Calculated properties

Al₂Rb₂Sb₂O₇ [P3̄m1] was studied in r2SCAN meta-GGA, where its depth of the self-trapped electron's level equals 1.23 eV and its electron self-trapping energy equals 0.30 eV.
Within r2SCAN meta-GGA, WEr₂O₆ [P2/c] is found to have a depth of the self-trapped electron's level of 1.63 eV and an electron self-trapping energy of 0.72 eV.